[r²SCAN] triclinic LiHC2O2 (space group P-1, triclinic): elastic constant (C24) = 8.5 GPa, elastic constant (C25) = 2.9 GPa, elastic constant (C26) = -5.7 GPa, elastic constant (C34) = -5.9 GPa, elastic constant (C35) = 43.1 GPa, elastic constant (C36) = 0.7 GPa
[r²SCAN] tetragonal PdCuZn2 (space group P4/mmm, tetragonal): elastic constant (C11) = 182 GPa, elastic constant (C12) = 116 GPa, elastic constant (C13) = 139 GPa, elastic constant (C33) = 164 GPa, elastic constant (C44) = 83.2 GPa, elastic constant (C66) = 52.4 GPa
[r²SCAN] scheelite-type lead(II) tungstate: elastic constant (C11) = 115 GPa, elastic constant (C12) = 71.5 GPa, elastic constant (C13) = 54.7 GPa, elastic constant (C33) = 99.7 GPa, elastic constant (C44) = 25.6 GPa, elastic constant (C66) = 40.8 GPa
[r2SCAN+rVV10] monoclinic BaPt(CN)4·4H2O (space group C2/c, monoclinic): elastic constant (C11) = 53.1 GPa, elastic constant (C12) = 26.4 GPa, elastic constant (C13) = 21.2 GPa, elastic constant (C22) = 56.6 GPa, elastic constant (C23) = 18.6 GPa, elastic constant (C33) = 39.3 GPa
[r²SCAN] Bi2Ta3S6 (space group P63/mcm): elastic constant (C11) = 159 GPa, elastic constant (C12) = 51.8 GPa, elastic constant (C13) = 26.8 GPa, elastic constant (C33) = 157 GPa, elastic constant (C44) = 8.5 GPa
[r²SCAN] monoclinic SrAg2GaF8 (space group P2/m, monoclinic): elastic constant (C11) = 45.8 GPa, elastic constant (C12) = 42.4 GPa, elastic constant (C13) = 23.8 GPa, elastic constant (C22) = 153 GPa, elastic constant (C23) = 43.1 GPa, elastic constant (C33) = 81.1 GPa
[r²SCAN] monoclinic VNiPd (space group C2/m, monoclinic): elastic constant (C46) = 0.2 GPa
[r²SCAN] Mg2(O2)F5 (space group Cmmm): elastic constant (C11) = 176 GPa, elastic constant (C12) = 56.5 GPa, elastic constant (C13) = 31.6 GPa, elastic constant (C22) = 148 GPa, elastic constant (C23) = 36.1 GPa, elastic constant (C33) = 159 GPa
[r²SCAN] SrCaCu2F8 (space group I-4): elastic constant (C11) = 138 GPa, elastic constant (C12) = 89.9 GPa, elastic constant (C13) = 53.6 GPa, elastic constant (C33) = 72.1 GPa, elastic constant (C44) = 24.9 GPa, elastic constant (C66) = 50.9 GPa
[r²SCAN] orthorhombic MgUB2O7 (space group Pbcm, orthorhombic): elastic constant (C44) = 8.5 GPa, elastic constant (C55) = 14.1 GPa, elastic constant (C66) = 80.0 GPa
[r²SCAN] orthorhombic Ta4Mo3Ir (space group Pmmm, orthorhombic): elastic constant (C11) = 391 GPa, elastic constant (C12) = 185 GPa, elastic constant (C13) = 180 GPa, elastic constant (C22) = 385 GPa, elastic constant (C23) = 202 GPa, elastic constant (C33) = 386 GPa
[r²SCAN] monoclinic CaTi4S8 (space group C2/m, monoclinic): elastic constant (C46) = 1.2 GPa